First-principles data

Task: estimate the HSE result for iron sesquioxide in Cmc21, orthorhombic.
Answer: HSE06 mean altermagnetic band splitting 0.026 eV

Task: estimate the a test of r2SCAN's magnetic order (no splitting calculated) result for BaO6 in C2/c, monoclinic (remark: not an altermagnet).
Answer: HSE06 mean altermagnetic band splitting 0.000 eV

Q: What does a test of r2SCAN+U's magnetic order (no splitting calculated) give for Pa2Ni3O8 in C2/m, monoclinic (remark: not an altermagnet)?
A: The HSE06 mean altermagnetic band splitting is 0.000 eV.